Computed values

With r²SCAN, we obtain for orthorhombic Ti3Ta2B6 (Cmmm) a B0 of 260 GPa.
With r²SCAN+U, we obtain for tetragonal BiNiO4 (I4_1md) a conduction-band effective mass of 0.50 m0.
Calculations on monoclinic CuInCrTe3 (P2_1/m) with r²SCAN+rVV10 yield a number of electrons in occupied 3d states per Cu atom of 9.8, a copper 3d band centre (filled states only, Fermi level at zero) of -2.66 eV, a number of electrons in occupied 5s states per In atom of 1.7, an indium 5s band centre (filled states only, Fermi level at zero) of -3.95 eV, a number of electrons in occupied 5p states per In atom of 1.4 and a number of electrons in occupied 3d states per Cr atom of 4.9.
Calculations on double perovskite Ba2YReO6 with r²SCAN yield an imaginary dielectric function ε2 (interband only) at 0.5 eV of 0.77, an imaginary dielectric function ε2 (interband only) at 0.75 eV of 0.19, an imaginary dielectric function ε2 (interband only) at 1 eV of 0.05, an imaginary dielectric function ε2 (interband only) at 1.25 eV of 0.00, an imaginary dielectric function ε2 (interband only) at 1.5 eV of 0.00 and an imaginary dielectric function ε2 (interband only) at 2 eV of 0.00.
Calculations on hexagonal IrPtZn4Ge2 (P-6m2) with r²SCAN yield a stiffness coefficient c11 of 239 GPa, a stiffness coefficient c12 of 173 GPa, a stiffness coefficient c13 of 54.9 GPa, a stiffness coefficient c33 of 250 GPa and a stiffness coefficient c44 of 33.3 GPa.
With r²SCAN, we obtain for double perovskite Cs2NaInF6 a F_vib(50 K) of 36 meV atom⁻¹, a F_vib(100 K) of 32 meV atom⁻¹, a F_vib(200 K) of 13 meV atom⁻¹, a F_vib(298 K) of -16 meV atom⁻¹, a F_vib(600 K) of -147 meV atom⁻¹ and a F_vib(1000 K) of -379 meV atom⁻¹.
With r²SCAN, we obtain for rhombohedral double perovskite Ba2BiTaO6 (+2% biaxial strain in the (10-10) plane) a lowest ω_opt(Γ) (< 0 if imaginary) of 35.64 cm^-1, a one-third of the trace of the high-frequency dielectric tensor of 5.162 and a n_avg (long-wavelength limit, mean over directions) of 2.272.
With r²SCAN+U, we obtain for CsCrP2O7 (P21/c) (at 300 K) a median free path ℓ of the phonons that carry heat of 5.8 nm, a median vg of heat-carrying phonons of 1.9 km s⁻¹ and a median heat-carrier lifetime of 4.9 ps.
Calculations on Zr6C2O (Pnnm) with r²SCAN yield a zz component of the C electric-field-gradient tensor in its principal axis system of 0.17 ×10²¹ V/m², an electric field gradient asymmetry η at the carbon nucleus of 0.51, a zz component of the O electric-field-gradient tensor in its principal axis system of -0.69 ×10²¹ V/m², an electric field gradient asymmetry η at the oxygen nucleus of 0.25, an absolute value of eQV_zz/h at the oxygen nucleus of 0.425 MHz and an O NQR frequency ν_NQR (highest line) of 0.126 MHz.
With r²SCAN+D3(BJ), we obtain for hexagonal Ti4SbN2S (11-20) (P-6m2) (4.8 Å film) a vacuum work function of 3.8 eV.
With r²SCAN+rVV10, we obtain for monoclinic PbSn5Cl12 (C2/m) a number of electrons in occupied 3p states per Cl atom of 5.4 and a VBM-referenced center of mass of the occupied Cl 3p partial DOS of -2.68 eV.
Calculations on cubic Au6BSn2 (Fm-3m) (on the lattice of Ni6BSn2) with PBEsol (remark: doubtful) yield a near-Fermi-level density of states (DOS, window half-width ≈ 0.2 eV) of 0.319 states/eV per atom.
Calculations on rhombohedral Y8CP3Se3 (R-3m) with r²SCAN yield a number of electrons in occupied 4d states per Y atom of 2.0, a number of electrons in occupied 2p states per C atom of 3.4, a carbon 2p band centre (filled states only, Fermi level at zero) of -2.22 eV, a number of electrons in occupied 3p states per P atom of 3.9, a phosphorus 3p band centre (filled states only, Fermi level at zero) of -3.23 eV and a number of electrons in occupied 4p states per Se atom of 4.6.
Calculations on cubic Cs2LiBiCl6 (Fm-3m) with r²SCAN+rVV10 yield a zz component of the Cs electric-field-gradient tensor in its principal axis system of 0.00 ×10²¹ V/m², a zz component of the Li electric-field-gradient tensor in its principal axis system of 0.00 ×10²¹ V/m², a zz component of the Bi electric-field-gradient tensor in its principal axis system of 0.00 ×10²¹ V/m², a zz component of the Cl electric-field-gradient tensor in its principal axis system of 9.80 ×10²¹ V/m², an electric field gradient asymmetry η at the chlorine nucleus of 0.00 and an absolute value of eQV_zz/h at the chlorine nucleus of 19.4 MHz.
With r²SCAN, we obtain for tetragonal Pd4Au3Bi (I4/mmm) (remark: elastically unstable) a stiffness coefficient c11 of 222 GPa, a stiffness coefficient c12 of 79.1 GPa, a stiffness coefficient c13 of 130 GPa, a stiffness coefficient c33 of 201 GPa, a stiffness coefficient c44 of 45.3 GPa and a stiffness coefficient c66 of -4.0 GPa.
Calculations on orthorhombic La3Ir2Ge3 (Cmcm) with r²SCAN yield a resistivity × MFP, worst axis of 53.9 ×10⁻¹⁶ Ω m².
Calculations on the (100) surface of Ba2Cu3VS6 (C2/c) (ending in Ba over 3 S) with r²SCAN yield a Δz of surface Ba (positive away from the slab center) of -0.68 Å.
With r²SCAN, we obtain for orthorhombic Nb4Pt (Fmmm) (on the lattice of Nb4Ni) a lowest ω_opt(Γ) (< 0 if imaginary) of 54.73 cm^-1.
Calculations on orthorhombic SbO2(OH) (Fdd2) with r²SCAN yield a zz component of the Sb electric-field-gradient tensor in its principal axis system of 21.8 ×10²¹ V/m², an electric field gradient asymmetry η at the antimony nucleus of 0.17, an absolute value of eQV_zz/h at the antimony nucleus of 286 MHz, a Sb NQR frequency ν_NQR (highest line) of 85.3 MHz, a zz component of the H electric-field-gradient tensor in its principal axis system of 4.03 ×10²¹ V/m² and an electric field gradient asymmetry η at the hydrogen nucleus of 0.10.
Calculations on a neutral Fe vacancy in Ta3W2Fe (P4/mmm) (24-atom cell, from the pure elements) with MACE-MPA-0 (machine-learned potential) yield a defect formation energy of 2.4 eV.
With r²SCAN, we obtain for scheelite-type LaAsO4 (001) a cation-site H2O adsorption energy of -1.01 eV, a cation-site NH3 adsorption energy of -0.91 eV and a cation-site adsorption energy of H2O relative to that of NH3 of -0.10 eV.
With r²SCAN+U, we obtain for trigonal Sr3Fe2VO9 (P-3m1) a maximum local spin magnetic moment μ_spin within a sphere of 3.70 μ_B.
With r²SCAN, we obtain for tetragonal LuAl3O6 (P4_2/nmc) a formation energy per atom of -3.4 eV per atom.
With r²SCAN, we obtain for VRuRh (P3m1) an imaginary dielectric function ε2 (interband only) at 0.5 eV of 104, an imaginary dielectric function ε2 (interband only) at 0.75 eV of 65, an imaginary dielectric function ε2 (interband only) at 1 eV of 56, an imaginary dielectric function ε2 (interband only) at 1.25 eV of 52, an imaginary dielectric function ε2 (interband only) at 1.5 eV of 57 and an imaginary dielectric function ε2 (interband only) at 2 eV of 52.
Calculations on monoclinic ZrCu (Cm) with r²SCAN yield a magnetic moment per atom of 0.0 μB/atom.
With HSE06+SOC, we obtain for electrons in defect chalcopyrite HgAl2S4 a Seebeck coefficient (1e+18 cm⁻³ doping, 900 K) of -478 μV/K, a Seebeck coefficient (1e+19 cm⁻³ doping, 900 K) of -284 μV/K and a Seebeck coefficient (1e+20 cm⁻³ doping, 900 K) of -121 μV/K.
Calculations on monoclinic Bi6S2Se2Te5 (C2/m) with r²SCAN+D3(BJ) yield a crystallographic density Dx of 7.262 g/cm3, an average nearest-neighbour interatomic distance of 2.926 Å, an a-axis lattice constant of 22.04 Å, a unit cell dimension b of 4.249 Å, a c of 10.66 Å and a β angle of the conventional unit cell of 104.5 °.
Calculations on orthorhombic ScMoB3 (Cmcm) with r²SCAN yield a σ_abs/V for a small spherical nanoparticle in water at λ = 400–700 nm of 14 μm²/μm³ and a σ_abs/V for a small spherical nanoparticle in water at λ = 700–1350 nm of 4.7 μm²/μm³.
Calculations on orthorhombic MgVO3 (Cmcm) with r²SCAN+U (remark: without scattering by spins) yield an a-axis lattice thermal conductivity κ_lat at 300 K (r2SCAN+U, phonon BTE) of 14.43 W/mK, a r2SCAN+U phonon thermal conductivity in the b direction at 300 K from the Boltzmann transport equation of 10.63 W/mK, a κL along c at 300 K (r2SCAN+U, phonon BTE) of 13.94 W/mK, a largest principal value of the r2SCAN+U BTE lattice thermal conductivity tensor at 300 K of 14.43 W/mK and an orientation-averaged κph at 300 K with all elements monoisotopic (Boltzmann transport, r2SCAN with a Hubbard U correction) of 13.08 W/mK.
With r²SCAN with HSE06 band edges, we obtain for C on N's site in LiBa2ReN4 (P21/m) (site 2e at 0.38 0.25 0.63, in the growth that favours it most) a formation energy E_f of the defect with charge 0 for a Fermi level at the top of the valence band of 1.85 eV and a formation energy E_f of the defect with charge -1 for a Fermi level at the top of the valence band of 3.15 eV.
Calculations on amorphous Sb28Si27Se35Te10 with r²SCAN+rVV10 (remark: a learned potential made the glass) yield a dens. of 4.423 g/cm3, a Young's modulus E of 23.637 GPa, a mean coordination number of 2.840, an average bond length d_avg of 2.527 Å and a formation energy per atom (E_form) of -0.133 eV per atom.
Calculations on orthorhombic LaHf2F11 (112) (Ibam) with r²SCAN+rVV10 (remark: perhaps lowered by a distortion) yield a surface energy σ of 0.6 J m⁻².